DFT results

Task: estimate the DFT (PBE) result for Hf2ZrMoO8 in Amm2.
Answer: volume of the unit cell 262.9 Å³, number of formula units Z 2 and volume per atom 10.95 Å³

Q: What does r2SCAN+rVV10 give for CaScSb in I4/mmm?
A: The unit cell volume (12 atoms) is 328.2 Å³ and the volume per atom is 27.35 Å³.